With r2SCAN+rVV10, we obtain for Fe1 In2 Se3 Te1 (P1, triclinic) (at a temperature of 600 K) a frequency below which phonons contribute 50% of κL of 29 cm⁻¹ and a frequency below which phonons contribute 90% of κL of 56 cm⁻¹.